Within GGA-PBE, Ge is found to have a direction-averaged CLTE at 300 K of 7.369 ppm/°C, a macroscopic Grüneisen parameter at 300 K of 0.814, a constant-pressure heat capacity (Cp) at 300 K of 23.41 J/(mol K) and a third-law entropy at 298.15 K of 33.06 J/(mol K). Experimentally, it has a linear thermal expansion coefficient of 5.8 10⁻⁶/K (diamond), a Grüneisen parameter of 0.72 (298 K), a heat capacity of 23.222 J/(mol K) (diamond) and a standard entropy of 31.1 J/(mol K) (cubic, 298 K).

B3 AlP was studied in GGA-PBEsol, where its direction-averaged CLTE at 300 K equals 2.889 ppm/°C, its macroscopic Grüneisen parameter at 300 K equals 0.451, its constant-pressure heat capacity (Cp) at 300 K equals 41.32 J/(mol K) and its third-law entropy at 298.15 K equals 42.46 J/(mol K). As measured, AlP (F-43m) has a linear thermal expansion coefficient of 4.5 10⁻⁶/K (zinc blende), a heat capacity of 10 cal/(mol K) (298 K) and a standard entropy of 47.3 J/(mol K) (zincblende, 298.15 K).

Within PET-OMAD-S (machine-learned potential), CsCl-type AlOs is found to have a direction-averaged CLTE at 300 K of 7.359 ppm/°C, a macroscopic Grüneisen parameter at 300 K of 1.902, a constant-pressure heat capacity (Cp) at 300 K of 44.90 J/(mol K) and a third-law entropy at 298.15 K of 55.04 J/(mol K).

Within GGA-PBEsol, A15 Mo3Si (space group Pm-3n) is found to have a direction-averaged CLTE at 300 K of 5.738 ppm/°C, a macroscopic Grüneisen parameter at 300 K of 1.770, a constant-pressure heat capacity (Cp) at 300 K of 91.56 J/(mol K) and a third-law entropy at 298.15 K of 100.84 J/(mol K). Experiment gives it a linear thermal expansion coefficient of 7.11 10⁻⁶/K (cubic), a heat capacity of 22.33 cal/(mol K) (293 K) and a standard entropy of 106.3 J/(mol K) (single crystal, 298 K).

Within GGA-PBEsol, cubic Si4GeC3 (space group P-43m) is found to have a direction-averaged CLTE at 300 K of 3.095 ppm/°C, a macroscopic Grüneisen parameter at 300 K of 0.666, a constant-pressure heat capacity (Cp) at 300 K of 136.96 J/(mol K) and a third-law entropy at 298.15 K of 110.64 J/(mol K).

Within GGA-PBEsol, orthorhombic CdTe (space group Cmc21) is found to have a direction-averaged CLTE at 300 K of 3.952 ppm/°C, a macroscopic Grüneisen parameter at 300 K of 0.415, a constant-pressure heat capacity (Cp) at 300 K of 48.78 J/(mol K) and a third-law entropy at 298.15 K of 95.80 J/(mol K). Experimentally, CdTe (F-43m) has a linear thermal expansion coefficient of 4.9 10⁻⁶/K (300 K) and a standard entropy of 100 J/(mol K) (single crystal, 298 K). Experimentally, CdTe (cubic, F-43m) has a heat capacity of 50.4 J/(mol K). Experimentally, CdTe (zincblende, F-43m) has a Grüneisen parameter of -0.85 (low-temperature limit, from thermal expansion).

rock salt NbC was studied in GGA-PBE, where its direction-averaged CLTE at 300 K equals 6.325 ppm/°C, its macroscopic Grüneisen parameter at 300 K equals 2.053, its constant-pressure heat capacity (Cp) at 300 K equals 38.28 J/(mol K) and its third-law entropy at 298.15 K equals 36.76 J/(mol K). When it is measured, the linear thermal expansion coefficient is 6.6 10⁻⁶/K (fcc (γ)), the heat capacity is 36.8 J/(mol K) (298 K) and the standard entropy is 35.4 J/(mol K) (298 K).

Within LDA, rock salt KBr is found to have a direction-averaged CLTE at 300 K of 31.50 ppm/°C, a macroscopic Grüneisen parameter at 300 K of 1.543, a constant-pressure heat capacity (Cp) at 300 K of 50.96 J/(mol K) and a third-law entropy at 298.15 K of 91.16 J/(mol K). As measured, it has a linear thermal expansion coefficient of 38.5 10⁻⁶/K (rocksalt), a Grüneisen parameter of 1.43 (adiabatic decompression), a heat capacity of 52.3 J/(mol K) (298 K) and a standard entropy of 95.9 J/(mol K) (298 K).